| compound | symmetry | functional | total magnetic moment [μB/formula unit] |
|---|---|---|---|
| PaAs | Fm-3m | r²SCAN | 0.00 |